Computed values

TaCsBr6 [F-43m]; r2SCAN+rVV10; Vzz(Cs) 0.00 ×10²¹ V/m²; Vzz(Ta) 0.00 ×10²¹ V/m²; Vzz(Br) 19.9 ×10²¹ V/m²; EFG asymmetry parameter η at the Br site 0.31; magnitude of e²qQ/h at the Br site 148 MHz; highest-frequency Br NQR line 75.3 MHz
Al2Pd2MgCa [P-3m1]; DFT-r2SCAN; Vzz(Al) 2.11 ×10²¹ V/m²; EFG asymmetry parameter η at the Al site 0.00; magnitude of e²qQ/h at the Al site 7.48 MHz; highest-frequency Al NQR line 2.24 MHz